Calculated properties

K2BaMnBr6 (P-3m1) was studied in MACE-MPA-0 (machine-learned potential), where its volume of the conventional unit cell (10 atoms) equals 418.7 Å³ and its volume per atom equals 41.87 Å³.

Zr4Ti2NbBi (Amm2) was studied in DFT-PBEsol, where its volume of the conventional unit cell (Z = 2) equals 327.0 Å³ and its volume per atom equals 20.44 Å³.

Within r2SCAN+D3(BJ), Mg2VO4 (C2/m) is found to have a volume of the conventional unit cell (14 atoms) of 157.3 Å³ and a volume per atom of 11.23 Å³.

Ce3Ga3Ge2O10S3 (P-62c) was studied in RPBE, where its volume of the conventional unit cell equals 698.5 Å³ and its number of formula units Z equals 2.

AgC12 (P6/mmm) was studied in DFT (LDA), where its volume of the conventional unit cell (Z = 1) equals 140.0 Å³ and its volume per atom equals 10.77 Å³.

Within PBEsol+D3(BJ), CS2 (Pnma) is found to have a volume of the conventional unit cell (Z = 4) of 279.6 Å³ and a volume per atom of 23.30 Å³.

Within r2SCANh, AgBi12In19O48 (P-1) is found to have a volume of the conventional unit cell (80 atoms) of 1174 Å³.

Mg2Au4Se5S3 (P1) was studied in hybrid DFT (HSE06), where its volume of the conventional unit cell equals 296.4 Å³, its number of atoms in the cell equals 14 and its volume per atom equals 21.17 Å³.

Within DFT (r2SCAN), Ta4NbMo (Amm2) is found to have a volume of the conventional unit cell of 211.3 Å³ and a number of atoms in the cell of 12.

Within DFT (r2SCAN), Cu7Zn2Ga2 (Imm2) is found to have a volume of the conventional unit cell of 280.6 Å³ and a number of formula units Z of 2.

Within DFT (r2SCAN), CaCo3Si2 (Imma) is found to have a volume of the conventional unit cell (Z = 4) of 325.4 Å³ and a volume per atom of 13.56 Å³.

FeOsZn (P4/nmm) was studied in DFT (r2SCAN), where its volume of the conventional unit cell (6 atoms) equals 80.64 Å³ and its volume per atom equals 13.44 Å³.

Within HSEsol, NaLi2AcP2 (P-3m1) is found to have a volume of the conventional unit cell (Z = 1) of 118.5 Å³ and a volume per atom of 19.75 Å³.

Within DFT-PBEsol, Mo10Si6C (P-31m) is found to have a volume of the conventional unit cell of 231.0 Å³ and a number of atoms in the cell of 17.

Within DFT-PBE, BiCuSeO (P4/nmm) is found to have a volume of the conventional unit cell (8 atoms) of 142.0 Å³ and a volume per atom of 17.75 Å³.

Within hybrid DFT (HSE06), Ca3Cd2Cu2As4 (P-3m1) is found to have a volume of the conventional unit cell (Z = 1) of 241.2 Å³.